Within r2SCAN, Li2Te2O5 (Pccn) is found to have a first-neighbor distance r(Te–O) of 1.85 Å and a first-neighbor distance r(Li–O) of 1.94 Å.
I4/mmm Pt2Si(100) on R-3 CaSnF6(01-12) was studied in r²SCAN+rVV10, where its shortest interatomic distance across the interface equals 2.66 Å and its interface dipole equals -0.24 eV.
CsCmMo2O8 (Pccm) was studied in r2SCAN, where its theoretical band-gap energy (incl. SOC) equals 2.81 eV.
Ru6BSi2 (P-62m) was studied in PBEsol (remark: without LO-TO splitting), where its highest-frequency Γ mode without LO–TO splitting equals 622 cm^-1.
Fe6Ga (R-3m) was studied in r2SCAN, where its Ga local moment equals -0.11 μB.
Sn2CoBa3O9 (P-3m1) was studied in r²SCAN+U, where its mean vibrational wavenumber of the Ba sublattice equals 111 cm^-1, its mean vibrational wavenumber of the Co sublattice equals 214 cm^-1, its mean vibrational wavenumber of the Sn sublattice equals 211 cm^-1 and its mean vibrational wavenumber of the O sublattice equals 359 cm^-1.
The (11-20) face of Li6AsSb (P-6m2) (11.2 Å thick layer) was studied in HSE06, where its surface ionisation energy equals 4.5 eV.
Within r2SCAN, ZrHfCS (P-3m1) is found to have an ωp of 3.24 eV, a Fermi-surface rms average of vF of 6.22 ×10⁵ m/s, a ρ0 × λ of 30.9 ×10⁻¹⁶ Ω m², a min. plasma freq. of 2.39 eV, a maximum plasma frequency of 3.59 eV and a resistivity–mean free path product along the best axis of 25.6 ×10⁻¹⁶ Ω m².
In2AlRbI6 (R3) was studied in MACE-MPA-0 (machine-learned potential) (remark: without LO-TO splitting), where its highest-frequency Γ mode without LO–TO splitting equals 211 cm^-1.
MnPd4In3 (P4/mmm) was studied in r2SCAN, where its average QTAIM charge of Mn equals 0.88 e, its average QTAIM charge of Pd equals -0.67 e and its average QTAIM charge of In equals 0.60 e.
VBa2Se5 (Cm) was studied in r²SCAN+rVV10, where its atomic volume equals 30 Å3/atom.
MgRbSbS3 (P21/m) was studied in r²SCAN+rVV10 shifted to the HSE06 gap, where its refractive index n (λ → ∞) equals 2.34, its high-frequency dielectric constant ε∞ equals 5.46, its refractive index n (λ = 589 nm) equals 2.55, its static electronic birefringence equals 0.399, its birefringence (λ = 589 nm) equals 0.578 and its photon energy at which the direct absorption coefficient reaches 1 μm⁻¹ equals 2.66 eV.